Calculated properties

[r2SCAN] Ca₃IrO₆ (P2₁/c): bulk modulus B0 = 130 GPa
[r2SCAN] GaAl₃O₆ (C2/m): bulk modulus B0 = 199 GPa
[PET-OMat-S (machine-learned potential)] SrCa2Al (P4/mmm): bulk modulus B0 = 21 GPa
[r2SCAN] TlIn3Se4 (I422): bulk modulus B0 = 28 GPa